| crystal | space group | case | method | remark | result | measured |
|---|---|---|---|---|---|---|
| In2O3-Ga2O3-ZrO2 glass (molar ratio 34.9:23.8:41.3) | - | - | r²SCAN+rVV10 | a learned potential made the glass | ε∞ 4.16; static dielectric constant 16.9 | - |
| BaLaCuRuO6 | P1 | - | r²SCAN | - | splitting between the top valence band and the next same-spin band 0.10 eV | - |
| monoclinic Sn5Ge7 | P2, monoclinic | - | r²SCAN | - | mean density of states in a window of roughly ±0.4 eV centred on EF 0.058 states/eV per atom | - |
| La2CuN | Cmcm | - | r²SCAN | - | nearest-neighbour bond length d(La–N) 2.58 Å; shortest Cu–Cu bond length 2.84 Å | - |
| orthorhombic CaGeN2 | Pca21, orthorhombic | - | r²SCAN | - | formation enthalpy -0.8 eV per atom | - |
| orthorhombic Ca5Te4Se | Immm, orthorhombic | T = 600 K | r²SCAN+rVV10 | - | 50% thermal conductivity accumulation frequency at 100 nm grain size 61 cm⁻¹; 90% thermal conductivity accumulation frequency at 100 nm grain size 94 cm⁻¹ | - |
| monoclinic Li4PtHfO6 | C2, monoclinic | - | r²SCAN | - | number of electrons in occupied 5d states per Pt atom 7.7; platinum 5d band centre (filled states only, valence band top at zero) -3.68 eV; number of electrons in occupied 5d states per Hf atom 1.8; hafnium 5d band centre (filled states only, valence band top at zero) -4.03 eV; number of electrons in occupied 2p states per O atom 5.1; oxygen 2p band centre (filled states only, valence band top at zero) -2.95 eV | - |
| Hf3Ni | P4/mmm | - | rev-vdW-DF2 | - | mean density of states in a window of roughly ±0.2 eV centred on EF 0.903 states/eV per atom; average electron speed at the Fermi level 3.113 10⁵ m/s | - |
| hexagonal CaBi4Si3O13 | P63, hexagonal | - | r²SCAN shifted to the HSE06 gap + spin-orbit coupling | - | index of refraction at 589 nm for light polarized perpendicular to the c-axis 2.18; real part of the refractive index for E ∥ c at 589 nm 2.13 | - |
| GeSe1−xTex (x = 0.062) | Pnma, orthorhombic | chemically disordered alloy | r²SCAN+rVV10 | - | alloy mixing energy E_mix 4.4 meV/atom; regular solution parameter Ω 0.149 eV per shared site; mass per unit volume 5.34 g cm⁻³; relative volume deviation from Vegard's law 0.8 % | - |
| monoclinic Mg(ClO4)2 | P21/c, monoclinic | - | r²SCAN | - | formation enthalpy -0.5 eV per atom | formation enthalpy -134.49 kcal/mol (solution calorimetry) |
| tetragonal BaLa2MnS5(101) | I4/mcm, tetragonal | La-terminated, with S beneath, from the bulk band edges | HSE06 | - | VBM depth below vacuum 4.6 eV | - |
| BaSi2O5(100)/SmSI(0001) stack | - | - | r²SCAN+rVV10 | - | work per unit area to separate the interface into two free surfaces 0.206 J/m2; shortest interatomic distance across the interface 3.29 Å; interface dipole barrier -0.286 eV | - |
| orthorhombic Ca8In2Bi | Immm, orthorhombic | - | r²SCAN | - | ρλ figure of merit along the worst transport axis 48.1 ×10⁻¹⁶ Ω m²; current spin polarisation P -3 % | - |
| rhombohedral Sr2CoCu | R3m, rhombohedral | - | PBEsol+DMFT | - | largest long-lived d-shell local moment in the paramagnetic state 0.492 μB; largest instantaneous d-shell magnetic moment 1.369 μB; quasiparticle mass renormalisation 1.622 | - |
| PbZn4Se5 | I-4m2 | - | MS0 | - | conduction-band effective mass 0.50 m_0 | - |
| orthorhombic BaHfSe3 | Cmcm, orthorhombic | - | r²SCAN+rVV10 | - | energy above hull (E_hull) 100 meV/atom; crystal binding energy relative to isolated atoms 5.25 eV per atom; mass per unit volume 6.28 g cm⁻³; SOC-corrected formation energy -1.841 eV per atom | - |
| Sr2Sb2O2Te3 | C2/m | - | r²SCAN+rVV10 | - | formation enthalpy -1.5 eV per atom | - |
| SnO2(100)/CaCd2Sb2(0001) heterojunction | - | - | r²SCAN+rVV10 with HSE06 band edges | - | VBO (film − the substrate) -3.71 eV; CBO (film − the substrate) -1.44 eV | - |
| rhombohedral Ba4RhRe2O12 | R3m, rhombohedral | - | r²SCAN | - | μ0M 0.043 T; spin polarization of the density of states at the Fermi level 99 % | - |
| calcite (CaCO3) | - | Ca 2p3/2 core level | HSE06 | - | core-level-to-VBM binding energy difference 343.40 eV | - |
| Cs3NaAg2H6 | P-3m1 | - | r²SCAN | - | energy offset between the first and second valence bands 0.18 eV | - |
| S74In17Sb9 glass | - | - | r²SCAN+rVV10 | - | mass density ρm 3.494 g cm⁻³; mean bond length 2.448 Å; formation energy E_f -0.249 eV per atom | - |
| Si(110) with a Rh overlayer | - | - | r²SCAN with HSE06 band edges | - | electron Schottky barrier 0.65 eV; hole Schottky barrier 0.46 eV | Rh on Si: Schottky barrier for electrons 0.73 eV (lightly doped n-type, diode saturation current) |
| orthorhombic Cs2AgCl | Cmcm, orthorhombic | - | PBEsol | - | lowest zone-center optical phonon frequency (negative if imaginary) 17.21 cm⁻¹ | - |
| Ni2SiO4 spinel | - | temperature: 300, mass of: Si, mass: 72.6 | Boltzmann equation in the hybrid HSE06, with Si's mass set to 72.6 | without scattering by spins | κL along b at 300 K (BTE, HSE06, one element's mass modified) 27.52 W/m-K; lattice thermal conductivity along the c axis at 300 K (BTE, HSE06) with the atomic mass of one element altered 27.52 W/m-K | - |
| orthorhombic Ba2Ga3Sn | Pmm2, orthorhombic | - | r²SCAN | - | density of states at the Fermi level with spin-orbit coupling 0.41 per eV per atom | - |
| monoclinic Li2PtO3 | C2/m, monoclinic | - | r²SCAN | - | average vibrational frequency of the lithium atoms 313 cm⁻¹; average vibrational frequency of the platinum atoms 201 cm⁻¹; average vibrational frequency of the oxygen atoms 456 cm⁻¹ | - |
| trigonal Sc2Ni6Si | P-3m1, trigonal | - | r²SCAN | - | average volume per atom 13 Å3/atom | - |
| Sr3Sn2O7 | Cmcm | H substituting for O (site 1 of 4), 1 in 28 | PBEsol | doubtful: the moment doesn't fit the electron count, so bands are partly filled on this k-mesh | net spin magnetization integrated over the cell 0.778 μB; largest local spin magnetic moment μ_spin 0.064 μB | - |
| tetragonal SrMgPtGe2 | I-4m2, tetragonal | - | r²SCAN | - | bulk modulus K 79 GPa | - |
| CdZn3Se2Te2 | Cm | +3.6% biaxial strain in the (001) plane, other dimensions held | HSE06 | - | lowest zone-center optical phonon frequency (negative if imaginary) 45.42 cm⁻¹ | - |